Calculated properties

Compound; Symmetry; Method; Seebeck coefficient at zero doping and 600 K with 1/τ(E) ∝ DOS(E) [μV K⁻¹]; Seebeck coefficient at zero doping and 900 K with 1/τ(E) ∝ DOS(E) [μV K⁻¹]
ScSiTe₃; No. 162; HSE06 + SOC; 547; 338